First-principles data

Formula, Symmetry, Theory, Result
LiTlMnBr4, I-4, r2SCAN+U+rVV10, quadrupole coupling size (Br) 87.9 MHz; highest NQR line (Br) 45.6 MHz
NbPdGe, Pnma, r2SCAN, quadrupole coupling size (Pd) 24.9 MHz; highest NQR line (Pd) 6.90 MHz; field gradient Vzz (Ge) 2.93 ×10²¹ V/m²; field gradient's asymmetry (Ge) 0.03; quadrupole coupling size (Ge) 13.9 MHz; highest NQR line (Ge) 2.31 MHz
Sc₃IrZn₃Ge₂, P-62m, r2SCAN, quadrupole coupling size (Zn) 11.2 MHz; highest NQR line (Zn) 3.08 MHz; field gradient Vzz (Ge) -6.85 ×10²¹ V/m²; field gradient's asymmetry (Ge) 0.00; quadrupole coupling size (Ge) 32.5 MHz; highest NQR line (Ge) 5.41 MHz
NaBaY(BO₃)₂, R-3, r2SCAN, quadrupole coupling size (Ba) 62.1 MHz; highest NQR line (Ba) 31.1 MHz
CaMgAg₂Ga₂, P-3m1, r2SCAN, quadrupole coupling size (Ga) 31.1 MHz; highest NQR line (Ga) 15.6 MHz
SrMgBr₄, P2/m, r2SCAN+rVV10, quadrupole coupling size (Mg) 1.93 MHz; highest NQR line (Mg) 0.578 MHz
Ni₄ZnB, Immm, r2SCAN, quadrupole coupling size (B) 0.428 MHz; highest NQR line (B) 0.216 MHz
Y₄InN₂S, P-6m2, r2SCAN, quadrupole coupling size (N) 0.093 MHz; highest NQR line (N) 0.070 MHz; field gradient Vzz (S) 2.82 ×10²¹ V/m²; field gradient's asymmetry (S) 0.00; quadrupole coupling size (S) 4.73 MHz; highest NQR line (S) 2.36 MHz
C₃₂H₂₀Cl₄F₆N₄NiS₂, P-1, r2SCAN+rVV10, quadrupole coupling size (S) 28.9 MHz; highest NQR line (S) 14.6 MHz
LaCu₃In₂, Cmmm, r2SCAN, quadrupole coupling size (In) 91.9 MHz; highest NQR line (In) 15.3 MHz
Ca₂AlRhO₆, P2₁/c, r2SCAN, quadrupole coupling size (Al) 0.645 MHz; highest NQR line (Al) 0.190 MHz; field gradient Vzz (Rh) 1.47 ×10²¹ V/m²; field gradient's asymmetry (Rh) 0.63
CaMg₈Ga₄, I4/mmm, r2SCAN, quadrupole coupling size (Ga) 15.4 MHz; highest NQR line (Ga) 7.84 MHz
Sc₄TiIn₃, I4/mmm, r2SCAN, quadrupole coupling size (Ti) 3.23 MHz; highest NQR line (Ti) 0.693 MHz
C₆H₈GdNO₉S, P-1, r2SCAN+rVV10, quadrupole coupling size (Gd) 171 MHz; highest NQR line (Gd) 92.9 MHz; field gradient Vzz (S) -1.01 ×10²¹ V/m²; field gradient's asymmetry (S) 0.04; quadrupole coupling size (S) 1.70 MHz; highest NQR line (S) 0.851 MHz
LaNbSi₃, P6₃/mmc, r2SCAN, quadrupole coupling size (Nb) 42.6 MHz; highest NQR line (Nb) 7.10 MHz; field gradient Vzz (Si) -1.48 ×10²¹ V/m²; field gradient's asymmetry (Si) 0.92
Sr₃LaAs₃, P2₁3, r2SCAN+rVV10, quadrupole coupling size (As) 42.9 MHz; highest NQR line (As) 21.5 MHz
SrPdCuAs₂, P4/nmm, r2SCAN, quadrupole coupling size (Cu) 2.62 MHz; highest NQR line (Cu) 1.31 MHz
Ba₈BiAs₃I₄, R-3m, r2SCAN+rVV10, quadrupole coupling size (As) 22.3 MHz; highest NQR line (As) 11.6 MHz
ScCu4Ga2, R-3m, r2SCAN, quadrupole coupling size (Ga) 5.62 MHz; highest NQR line (Ga) 2.81 MHz
Cs₃In(SO₄)₃, R3c, r2SCAN, quadrupole coupling size (In) 5.66 MHz; highest NQR line (In) 0.943 MHz; field gradient Vzz (S) 3.03 ×10²¹ V/m²; field gradient's asymmetry (S) 0.97; quadrupole coupling size (S) 5.08 MHz; highest NQR line (S) 2.91 MHz
AgOCN, P21/m, r2SCAN+rVV10, quadrupole coupling size (O) 5.39 MHz; highest NQR line (O) 1.60 MHz; field gradient Vzz (N) -1.95 ×10²¹ V/m²; field gradient's asymmetry (N) 1; quadrupole coupling size (N) 0.963 MHz; highest NQR line (N) 0.963 MHz
CsLiMnS2, I-4m2, r2SCAN, quadrupole coupling size (Li) 0.018 MHz; highest NQR line (Li) 0.009 MHz; field gradient Vzz (Mn) 3.03 ×10²¹ V/m²; field gradient's asymmetry (Mn) 0.00; quadrupole coupling size (Mn) 24.2 MHz; highest NQR line (Mn) 7.25 MHz
Ba₂Co₂Ge₂C, P-1, r2SCAN, quadrupole coupling size (Co) 50.2 MHz; highest NQR line (Co) 10.6 MHz; field gradient Vzz (Ge) -10.0 ×10²¹ V/m²; field gradient's asymmetry (Ge) 0.53; quadrupole coupling size (Ge) 47.4 MHz; highest NQR line (Ge) 7.72 MHz
NH₄CsF₂, Pnma, r2SCAN, quadrupole coupling size (N) 0.296 MHz; highest NQR line (N) 0.272 MHz